First-principles data

* Pt2Si (Fm-3m): DFT (LDA) volume of the conventional unit cell 179.1 Å³, number of formula units Z 4
* tetragonal BaPd₂P₂ (P4/mmm, No. 123): DFT-r2SCAN volume of the conventional unit cell (Z = 1) 104.7 Å³
* SrMgZnAl2 (I-4m2): PBEsol+D3(BJ) unit cell volume 217.2 Å³, number of atoms in the cell 10
* LaOI (P4/nmm): PBE+D3(BJ) cell volume 153.9 Å³, number of formula units Z 2, volume per atom 25.65 Å³
* Ca2TiCrO6 (P4/mmm): DFT-PBE cell volume V 112.8 Å³, number of atoms in the cell 10
* rhombohedral Cs₂Sn₂O₃ (R3̄m, No. 166): DFT-r2SCAN conventional cell volume (hexagonal axes) 552.7 Å³, number of formula units Z 3
* orthorhombic NbGaGe (Fdd2, No. 43): r²SCAN+rVV10 unit cell volume 387.1 Å³, number of atoms in the cell 24
* cubic silver(I) oxide: DFT (LDA) unit-cell volume 101.1 Å³, number of atoms in the cell 6, volume per atom 16.85 Å³